## tetragonal ZnBa₂N₂ [I4/mmm, no. 139]
HSE06+SOC results
thermopower of the undoped material at 600 K assuming DOS-proportional scattering: -402 μV K⁻¹
thermopower of the undoped material at 900 K assuming DOS-proportional scattering: -480 μV K⁻¹